Computed values

## AuAg2In (space group #156)
LDA results
conventional cell volume: 70.60 Å³
number of formula units Z: 1

## SrCd2InGe (space group #107)
PET-OMAD-S (machine-learned potential) results
volume of the unit cell: 246.7 Å³
number of atoms in the cell: 10